Compound	Space group	Theory	Result
orthorhombic barium metatantalate	No. 63	DFT-r2SCAN	volume of the unit cell (Z = 8) 984.2 Å³
tetragonal Nb4RuMo3 intermetallic	No. 123	r²SCAN+SOC	volume of the conventional unit cell 131.9 Å³; number of formula units Z 1
rhombohedral Fe2Co2Al intermetallic	No. 166	PET-OMat-S (machine-learned potential)	unit cell volume (hexagonal axes) 174.6 Å³; number of formula units Z 3
monoclinic Al2GaBN4	No. 10	DFT-r2SCAN	unit cell volume 65.52 Å³; number of atoms in the cell 8
full-Heusler AuBa2Sb	-	SevenNet-0 (machine-learned potential)	volume of the conventional unit cell (Z = 4) 579.1 Å³
rhombohedral CaGeB2O6	No. 148	DFT-r2SCAN	cell volume (hexagonal axes) 300.0 Å³; number of formula units Z 3; volume per atom 10.00 Å³
rhombohedral copper chromium telluride CuCrTe2	No. 166	MACE-MPA-0 (machine-learned potential)	conventional cell volume (hexagonal axes) 330.0 Å³; number of atoms in the cell 12
monoclinic SrNbP2O8	No. 12	DFT-r2SCAN	volume of the conventional unit cell (24 atoms) 327.8 Å³; volume per atom 13.66 Å³
Sr2Fe2OS2F2	I4/mmm	DFT-PBEsol	unit cell volume 275.1 Å³; number of formula units Z 2
PtAu2Ga3	C2	DFT-PBEsol	conventional cell volume 210.6 Å³; number of atoms in the cell 12
hexagonal YbTc2 intermetallic	No. 194	DFT-PBEsol	cell volume V 208.1 Å³; number of atoms in the cell 12
orthorhombic ordered Sr0.5Ca0.5HfO3	No. 44	DFT-PBEsol	unit cell volume 262.4 Å³; number of atoms in the cell 20
tetragonal SmY intermetallic	No. 123	PET-OMat-S (machine-learned potential)	volume of the conventional unit cell 65.98 Å³; number of atoms in the cell 2
AlB2-type TiB2	P6/mmm	DFT-PBEsol	cell volume V (Z = 1) 25.11 Å³; volume per atom 8.371 Å³
cubic xenon	No. 229	HSE06+D3	cell volume (2 atoms) 145.2 Å³
tetragonal TiRhAl5 intermetallic	No. 123	DFT-r2SCAN	cell volume V 111.9 Å³; number of atoms in the cell 7
monoclinic copper palladium fluoride CuPdF6	No. 5	DFT-r2SCAN	conventional cell volume (Z = 2) 183.2 Å³
monoclinic hafnium vanadium carbide Hf2VC3	No. 12	PET-OMAD-S (machine-learned potential)	volume of the unit cell (Z = 4) 265.3 Å³
orthorhombic strontium gallium nitride Sr3Ga2N4	No. 52	DFT-HSE06	cell volume 579.6 Å³; number of formula units Z 4
wurtzite cadmium(II) telluride	No. 186	DFT (LDA)	cell volume V 134.3 Å³; number of formula units Z 2; volume per atom 33.57 Å³
tetragonal rubidium chromium sulfide Rb6Cr5S8	No. 107	DFT-r2SCAN	volume of the conventional unit cell (Z = 2) 1050 Å³
h-BN	P63/mmc	GFN1-xTB (tight binding)	cell volume 36.76 Å³; number of formula units Z 2
Co8SiGe	P4/m	PET-OMat-S (machine-learned potential)	unit-cell volume (10 atoms) 109.4 Å³
trigonal Ca6As3BrCl2	No. 157	PET-OMat-S (machine-learned potential)	cell volume V 373.0 Å³; number of atoms in the cell 12